Calculated properties

- K2MgTiO4 [I-4, #82]: HSE06 unit cell volume 261.0 Å³, number of atoms in the cell 16
- LaCu2 [P6/mmm, #191]: optB86b-vdW unit cell volume 61.08 Å³, number of atoms in the cell 3
- GeSb2Se2Te2 [R3m, #160]: rVV10 unit cell volume (hexagonal axes, 21 atoms) 627.6 Å³, volume per atom 29.89 Å³
- Li2CuAs [F-43m, #216]: PBE unit cell volume 214.7 Å³, number of atoms in the cell 16, volume per atom 13.42 Å³
- CsLuS2 [P6_3/mmc, #194]: PET-OMat-S (machine-learned potential) unit cell volume 224.5 Å³, number of formula units Z 2
- cubic Laves phase LuAl2: r²SCAN unit cell volume 457.0 Å³, number of atoms in the cell 24, volume per atom 19.04 Å³
- Ti2Nb12Cu [I4/mmm, #139]: r²SCAN unit cell volume (30 atoms) 523.2 Å³
- MoZn3 [P6_3/mmc, #194]: MACE-MPA-0 (machine-learned potential) unit cell volume (16 atoms) 230.3 Å³
- Cu4I3Br [I-42m, #121]: r²SCAN unit cell volume 417.0 Å³, number of formula units Z 2
- Co3NiSn2 [P3, #143]: r²SCAN unit cell volume (30 atoms) 461.4 Å³
- VMo6 [R-3m]: SevenNet-0 (machine-learned potential) unit cell volume (hexagonal axes) 326.7 Å³, number of atoms in the cell 21, volume per atom 15.56 Å³
- ordered AlP0.5Sb0.5 [P4/mmm, #123]: PBE unit cell volume (4 atoms) 81.33 Å³
- K2BaSi4 [Ima2, #46]: PBE unit cell volume 1728 Å³, number of formula units Z 8
- MnTi2GeO6 [P-31m, #162]: r2SCAN+U unit cell volume (10 atoms) 125.0 Å³, volume per atom 12.50 Å³
- ordered MgSn0.5Ge0.5P2 [I-4, #82]: r²SCAN unit cell volume (16 atoms) 376.3 Å³
- RbBr4 [P1]: r2SCAN+rVV10 unit cell volume (Z = 2) 359.0 Å³
- ScFeAu4 [P4/mmm, #123]: PBEsol unit cell volume 100.0 Å³, number of atoms in the cell 6
- CsInSe2 [C2/c, #15]: PBEsol unit cell volume (16 atoms) 584.9 Å³
- ordered Sr0.5Ca0.5PdAu4 [Imm2, #44]: r²SCAN unit cell volume (24 atoms) 489.1 Å³
- ordered Na2Se0.75S0.25 [Pm-3m, #221]: PET-OMat-S (machine-learned potential) unit cell volume (12 atoms) 311.2 Å³
- AlGaS2Te [Cc, #9]: PBEsol unit cell volume 500.8 Å³, number of formula units Z 4
- Na4MgWN4 [I222]: HSE06 unit cell volume (20 atoms) 296.4 Å³, volume per atom 14.82 Å³
- FrCdICl2 [P4/mmm, #123]: optPBE-vdW unit cell volume (5 atoms) 175.4 Å³
- BiI2 [C2/m]: PBEsol+D3(BJ) unit cell volume (12 atoms) 441.8 Å³, volume per atom 36.82 Å³
- HfGeO4 [R-3m]: PBEsol unit cell volume (hexagonal axes) 178.0 Å³, number of atoms in the cell 18
- V3Zn2N [P4_132, #213]: r²SCAN unit cell volume 277.2 Å³, number of atoms in the cell 24, volume per atom 11.55 Å³
- Na2CdO2 [Pnma, #62]: r²SCAN unit cell volume 288.8 Å³, number of formula units Z 4
- YOs3B2 [Imma, #74]: r²SCAN unit cell volume 319.9 Å³, number of formula units Z 4, volume per atom 13.33 Å³
- zinc-blende BeS [F-43m]: PET-MAD-S 1.6 (machine-learned potential) unit cell volume (Z = 4) 115.4 Å³
- Pb5Bi2S8 [P-3m1, #164]: r²SCAN unit cell volume (15 atoms) 402.3 Å³
- Na4KI5 [R-3m]: SevenNet-0 (machine-learned potential) unit cell volume (hexagonal axes) 1104 Å³, number of atoms in the cell 30, volume per atom 36.81 Å³
- Mg3Zr4Al [P4/mmm, #123]: PBEsol unit cell volume 164.7 Å³, number of formula units Z 1